formula & space group & case & theory & remark & result \\
\hline
BaCa$_2$LaCu & P4/mmm & neutral Ar in an interstitial position, 30-atom supercell & DFT-PBEsol & - & maximum host-atom displacement Δr$_{max}$ 0.316 Å \\
ZnCrO$_3$ & R$\bar{3}$ & - & DFT-HSE06 & doubtful: the run may have ended in a false, metastable or unconverged electronic or spin state; without LO-TO splitting & highest optical phonon frequency at Γ 700 cm⁻¹ \\
GeSbTe3 & R-3 & (0001) surface, ending in 3 Te over Ge, from the bulk band edges & DFT-HSE06 & - & surface IP 4.82 eV \\
VMo$_3$S$_2$Se$_6$ & P3m1 & - & HSE06+D3(BJ) & - & E$_{form}$ -0.85 eV atom⁻¹ \\
Cs$_2$NaAlBr$_6$ & Fm$\bar{3}$m & - & r²SCAN+D3(BJ) & - & mean electronic dielectric constant ε$_∞$ 3.093; long-wavelength index of refraction (isotropic average) 1.759; birefringence (n$_e$ − n$_o$) 0.000 \\
YBi$_2$O$_4$Cl & P4/mmm & holes & HSE06 + SOC & - & Seebeck coefficient at 900 K and a carrier concentration of 1e+18 cm⁻³ 723 μV K⁻¹; Seebeck coefficient at 900 K and a carrier concentration of 1e+19 cm⁻³ 525 μV K⁻¹; Seebeck coefficient at 900 K and a carrier concentration of 1e+20 cm⁻³ 330 μV K⁻¹; Seebeck coefficient at 900 K and a carrier concentration of 1e+21 cm⁻³ 156 μV K⁻¹ \\
monoclinic gallium sesquioxide & - & Ca–Mg defect pair (Ca$_{Ga}$–Mg$_{Ga}$) & DFT-HSE06 & the host may rearrange around Ca_Ga–Mg_Ga(+1); shallow levels aren't counted & highest stable charge state q$_{max}$ 1 e \\
SrCa$_2$LaS$_4$ & P2/m & - & DFT-r2SCAN & - & ε$_1$ at 633 nm 2.0; imaginary part of the dielectric function at 633 nm 1.0 \\
Mg$_3$ZnS$_4$ & P$\bar{4}$3m & N on the S site & r²SCAN with HSE06 band edges & - & full width at half maximum of the emission band at 300 K for electron capture at charge 0 0.52 eV \\
amorphous Al$_{50}$N$_{50}$ (at.%) & - & missing N atom & DFT-HSE06 & this method failed its lab check in oxides; a learned potential made the glass; the carrier often lies away from the defect & σ[ε(+1/-1)] over sites, level referenced to the VBM 0.19 eV \\
NaPb2PuBr8 & P-1 & - & r²SCAN+rVV10 shifted to the HSE06 gap & - & long-wavelength limit of the optical refractive index n$_∞$ 1.89; high-frequency relative permittivity 3.56; real part of the complex refractive index at 589 nm 1.93; long-wavelength birefringence 0.024; birefringence value (Δn) at λ = 589 nm 0.025; ν$_d$ 30 \\
RbCuAsCl6 & C2 & - & r²SCAN+rVV10 shifted to the HSE06 gap & - & calculated absorption edge offset above E$_g$ 0.03 eV; direct absorption onset at α = 10 μm⁻¹ 4.81 eV; α at 589 nm (direct transitions only) 0.00 per μm; ideal solar cell efficiency for a 0.5 μm thick absorber with direct absorption only 11.0 % \\